First-principles data

α-iron tetraphosphide, P-site C (C_P), Wyckoff 4e, x = 0.49, y = 0.22, z = 0.97
functional: r2SCAN with HSE06 band edges
unpaired electron count at charge 0: 1
unpaired electron count at charge -1: 0.00

barium silver palladium oxide Ba3AgPdO6 (space group R-3c)
functional: r²SCAN
silver electric field gradient (Vzz): -3.86 ×10²¹ V/m²
EFG asymmetry (Ag): 0.00
barium electric field gradient (Vzz): -9.92 ×10²¹ V/m²
EFG asymmetry (Ba): 0.86
Ba quadrupolar coupling constant CQ (absolute value): 56.6 MHz
highest NQR transition frequency for Ba: 31.6 MHz

NaAg3ZrSe4 (space group P-43m)
functional: HSE
lowest optical phonon frequency at Γ (imaginary shown as negative): 37.58 cm⁻¹

CaBiS2Br (space group C2/m)
functional: GGA-PBEsol
effective mass of electrons: 0.36 mₑ